compound, symmetry, functional, remark, result
FePtNi4, "Cmmm, orthorhombic", DFT-PBEsol, -, cell volume V 137.1 Å³; number of formula units Z 2
rock-salt NbC, Fm-3m, optB88-vdW, -, cell volume V (8 atoms) 91.06 Å³
PtCuAl3, "P3m1, trigonal", EAM (force field), doubtful: it relaxed to a cell whose proportions differ from the given one's by over 8%, cell volume V (5 atoms) 78.94 Å³; volume per atom 15.79 Å³
LaBiSe, "I4/mmm, tetragonal", r²SCAN+rVV10, -, cell volume V 352.3 Å³; number of formula units Z 4; volume per atom 29.36 Å³
Li4MgSeS2, "I-4m2, tetragonal", DFT-HSE06, -, cell volume V (16 atoms) 288.0 Å³
Zr2Ga, I4/mcm, DFT-PBE, -, cell volume V (12 atoms) 245.9 Å³; volume per atom 20.50 Å³
SnGeSe2, "Pmc2_1, orthorhombic", rev-vdW-DF2, -, cell volume V 203.4 Å³; number of formula units Z 2; volume per atom 25.42 Å³
Cd2SSe, "Cm, monoclinic", DFT-PBE, -, cell volume V (8 atoms) 223.4 Å³; volume per atom 27.93 Å³
Pd5Ni4, "C2/m, monoclinic", DFT-PBEsol, -, cell volume V (18 atoms) 231.4 Å³; volume per atom 12.86 Å³
Cs2Bi2O5, "P1, triclinic", DFT-PBEsol, doubtful: a reported test of magnetic order or of stability may not show what is said of it, cell volume V 209.8 Å³; number of formula units Z 1
Ni2CuAgSn2, "Amm2, orthorhombic", MACE-MPA-0 (machine-learned potential), -, cell volume V (12 atoms) 214.7 Å³; volume per atom 17.89 Å³
Zn3SSe2, Imm2, SevenNet-l3i5 (machine-learned potential), -, cell volume V 269.6 Å³; number of atoms in the cell 12; volume per atom 22.47 Å³
ScIr2AgB2, "Cmmm, orthorhombic", PET-OMat-S (machine-learned potential), -, cell volume V 165.6 Å³; number of atoms in the cell 12
BaSc2Se4O12, P-1, DFT-HSE06, -, cell volume V 307.7 Å³; number of formula units Z 1
Al3GaN2As2, "Amm2, orthorhombic", DFT-HSE06, -, cell volume V (16 atoms) 253.0 Å³; volume per atom 15.81 Å³
PbBi, "Pm-3m, cubic", DFT-PBEsol, -, cell volume V (Z = 1) 60.37 Å³
Mg2Si2P3As, C2, DFT (LDA), -, cell volume V 333.6 Å³; number of formula units Z 2
Mn4Co4SiGe3, "Pm, monoclinic", DFT-PBEsol, -, cell volume V 145.7 Å³; number of formula units Z 1
AgAlS2, "P3m1, trigonal", DFT-r2SCAN, -, cell volume V 73.32 Å³; number of atoms in the cell 4
Ni3Sn, "Pmmn, orthorhombic", DFT-PBEsol, -, cell volume V 99.36 Å³; number of atoms in the cell 8
AgAl, "P-6m2, hexagonal", DFT-PBEsol, -, cell volume V (Z = 1) 32.39 Å³
In2Al2NP3, Cm, MACE-MPA-0 (machine-learned potential), -, cell volume V 330.5 Å³; number of atoms in the cell 16
Zn3Sb2O8, "P2_1/c, monoclinic", r²SCAN+rVV10, -, cell volume V 670.8 Å³; number of formula units Z 4; volume per atom 12.90 Å³
zinc-blende GaSb, F-43m, B3LYP, -, cell volume V (Z = 4) 243.4 Å³